DFT results

- CuNi₃Fe₈O₁₆ (C2, monoclinic): PBE+U conventional cell volume (56 atoms) 618.8 Å³
- CmS₂ (Fm3̄m, cubic): r²SCAN unit cell volume 282.0 Å³, number of atoms in the cell 12
- BiSBr (P3m1, trigonal): r2SCAN+rVV10 unit-cell volume 89.46 Å³, number of formula units Z 1, volume per atom 29.82 Å³
- ordered Ga₀.₅Al₀.₅N (P3m1, trigonal): r2SCAN+rVV10 cell volume 43.36 Å³, number of atoms in the cell 4
- ordered Sn₀.₂₅Si₀.₇₅O₂ (Pmmm, orthorhombic): LDA volume of the conventional unit cell (12 atoms) 105.5 Å³
- ordered Ga₀.₂Al₀.₈N (R3m, rhombohedral): r²SCAN unit cell volume (hexagonal axes) 318.4 Å³, number of atoms in the cell 30
- Cd2HgS3 (P3m1): PET-OMAD-S (machine-learned potential) cell volume (Z = 1) 149.6 Å³
- TiSiC2 (P63mc): PBE volume of the unit cell (Z = 2) 94.99 Å³
- FrLi2P (Pmmn): r²SCAN volume of the unit cell (8 atoms) 206.1 Å³
- AgBi2Te4 (R-3m): r2SCAN+rVV10 unit-cell volume (hexagonal axes, Z = 3) 653.9 Å³
- LiMgAu8Zn2Ga4 (I4/mmm): MACE-MPA-0 (machine-learned potential) unit cell volume (Z = 2) 541.7 Å³
- Ag₈MnGa₇O₈SeS₇ (P1, triclinic): r²SCAN unit cell volume (32 atoms) 596.8 Å³, volume per atom 18.65 Å³
- Y₅LiS₈ (I4̄, tetragonal): r²SCAN unit cell volume 574.4 Å³, number of formula units Z 2
- SrAl2S4 (Cccm): r²SCAN volume of the unit cell (28 atoms) 662.2 Å³
- Ag₂Sn (Cmcm, orthorhombic): r2SCAN+rVV10 volume of the unit cell 234.0 Å³, number of atoms in the cell 12
- Ta₂NbVW₂Mo₂ (Cmcm, orthorhombic): r²SCAN unit cell volume (Z = 4) 519.1 Å³
- ZrGeO₄ (Cmmm, orthorhombic): PET-OMAD-S (machine-learned potential) volume of the unit cell (Z = 2) 133.2 Å³
- Heusler Ni₂TiIn: B3LYP unit cell volume (16 atoms) 231.7 Å³
- BaScSe₂F (P4/mmm, tetragonal): PET-MAD-S 1.6 (machine-learned potential) conventional cell volume (5 atoms) 120.4 Å³, volume per atom 24.07 Å³
- Na₂Pt₄SeS₅ (Cm, monoclinic): HSE06 cell volume V (24 atoms) 507.9 Å³
- AuS₂Br (C222₁, orthorhombic): vdW-DF3-opt2 unit cell volume 415.5 Å³, number of atoms in the cell 16, volume per atom 25.97 Å³
- Zr3Co2PtAl3 (P-62m): PBEsol volume of the unit cell 144.7 Å³, number of atoms in the cell 9
- KMgHF₂ (P4/mmm, tetragonal): r2SCAN+rVV10 volume of the conventional unit cell 62.30 Å³, number of atoms in the cell 5
- ordered Mo₀.₃₇₅W₀.₆₂₅ (Pmm2, orthorhombic): PET-OMAD-S (machine-learned potential) cell volume V (8 atoms) 126.4 Å³, volume per atom 15.80 Å³